[SOGGA] LaN [I-43m, cubic]: conventional cell volume = 438.9 Å³, number of formula units Z = 8, volume per atom = 27.43 Å³